DFT results

TiNb$_2$O$_6$ (No. 5)
functional: r2SCAN+U
magnetic moment: 0.00 μB per formula unit

Ti$_2$VO$_4$ (No. 65)
functional: r2SCAN+U
total magnetic moment per formula unit: 0.00 μB

TlBa2F7 (R-3)
functional: SCAN
net moment per formula unit: 0.00 μB

K3Au4Zn5 (R3m)
functional: r2SCAN+rVV10
magnetic moment per formula unit: 0.00 μB

KAuS (No. 12)
functional: r2SCAN+rVV10
magnetic moment: 0.00 μB/formula unit

GeVCO$_5$ (No. 144)
functional: DFT (r2SCAN)
remark: another spin order may be lower
net magnetic moment: 1.00 μB per formula unit

CsAuSnS3 (P4/mcc)
functional: r2SCAN+rVV10
magnetic moment: 0.00 μB/formula unit

YCo$_3$ (No. 166)
functional: SCAN
magnetic moment: 3.88 μB/formula unit

LiCr$_5$S$_8$ (No. 2)
functional: DFT (r2SCAN)
magnetic moment: 0.00 μB per formula unit

LiScF$_4$ (No. 119)
functional: DFT (r2SCAN)
net moment: 0.00 μB/formula unit

CdMnO$_2$ (No. 156)
functional: DFT (LDA)
remark: not the ground state
net moment per formula unit: 4.79 μB

ZrMn2O6 (P-31m)
functional: r2SCAN0
remark: not the ground state
total spin moment: 6.00 μB/formula unit

In$_3$Te$_2$Se$_2$ (No. 12)
functional: r2SCAN+rVV10
total magnetization per formula unit: 0.00 μ_B

FrEuPS$_4$ (No. 11)
functional: r2SCAN+rVV10
net moment per formula unit: 7.0 μB

TiVMn$_4$Al$_2$ (No. 123)
functional: DFT (r2SCAN)
total magnetic moment per formula unit: 8.38 μB

PrMg$_2$Ni$_7$Al$_2$ (No. 166)
functional: DFT (r2SCAN)
remark: 4f moments left out
net magnetic moment: 0.00 μB/formula unit